Ba2ThCd2Sb4 [C2/m] by r²SCAN shifted to the HSE06 gap+SOC -> 589 nm refractive index for polarization 34° off the c-axis 3.84, refractive index at 589 nm for light polarized at 54° to a 4.22, refractive index n along [010] at λ = 589 nm 4.70
tetragonal molybdenum dioxide (101) grown on calcium monophosphide (10-10) by r²SCAN+rVV10 (remark: this method failed a lab check: work of separation) -> interfacial work of separation 2.08 J m⁻²
FrAuGa [Cmce] by DFT (r2SCAN) -> main component V_zz of the EFG tensor at Fr -9.93 ×10²¹ V/m², asymmetry parameter of the electric field gradient at Fr 0.17, main component V_zz of the EFG tensor at Ga 12.0 ×10²¹ V/m², asymmetry parameter of the electric field gradient at Ga 0.89, magnitude of e²qQ/h at the Ga site 49.7 MHz, max. NQR freq. (Ga) 27.9 MHz
SrMg2Bi2(10-11)/lithium phosphate (100) interface by r²SCAN+rVV10 with HSE06 band edges -> valence-band edge of SrMg2Bi2 above that of Li3PO4 4.91 eV, conduction-band edge of SrMg2Bi2 above that of Li3PO4 -2.49 eV
film of titanium nitride (100) on germanium(100) by r²SCAN+rVV10 with HSE06 band edges (remark: this method failed a lab check: a barrier's change between two metals on one substrate) -> φ_Bn 0.898 eV, φ_Bp -0.227 eV [observed: TiN on Ge: Schottky barrier for electrons = 0.18 eV (n-type, sputtered, annealed at 350 C, 1 nm Ti-Ge-N interlayer), Schottky barrier for holes = 0.5 eV (p-type, sputtered, annealed at 350 C, 1 nm Ti-Ge-N interlayer)]
Sr2Ag4InSn3 [P-4m2] by DFT (r2SCAN) -> nearest-neighbour Ag–Sn distance 2.71 Å, nearest-neighbour Ag–In distance 2.84 Å, nearest-neighbour Sr–Sn distance 3.53 Å
LaY3 [Cmcm] by DFT (r2SCAN) -> 44 component of the elastic stiffness tensor in Voigt notation 21.5 GPa, 55 component of the elastic stiffness tensor in Voigt notation 20.1 GPa, 66 component of the elastic stiffness tensor in Voigt notation 23.4 GPa
h-YInO3, Mg_In defect by r²SCAN with HSE06 band edges -> emission FWHM at 300 K for electron capture in charge state 0 0.63 eV
Sm3Ru2Ge4 [C2/m] by DFT (r2SCAN) -> resistivity ρ at 300 K 67 uOhm cm
RuV4S8 [P6_3/mmc] by DFT (r2SCAN) -> magnetic moment 0.0 μB/atom
Sc2Nb3Ge4 [Pnma] by DFT (r2SCAN) -> main component V_zz of the EFG tensor at Sc -0.94 ×10²¹ V/m², asymmetry parameter of the electric field gradient at Sc 0.71, magnitude of e²qQ/h at the Sc site 5.02 MHz, max. NQR freq. (Sc) 1.02 MHz
Cu5Al7 [Amm2] by EAM (force field) (remark: without LO-TO splitting) -> highest phonon wavenumber at q = 0 (without LO–TO splitting) 309 cm^-1